1. NaMgCrF6 in P-31c: HSE06 calculated least direct gap 6.05 eV